* ThNF in R-3m: r2SCAN heat capacity Cv at 50 K 12.0 J/(mol K), heat capacity Cv at 100 K 31.2 J/(mol K), heat capacity Cv at 200 K 53.1 J/(mol K), heat capacity Cv at 298 K 62.7 J/(mol K), heat capacity Cv at 600 K 71.4 J/(mol K), heat capacity Cv at 1000 K 73.5 J/(mol K)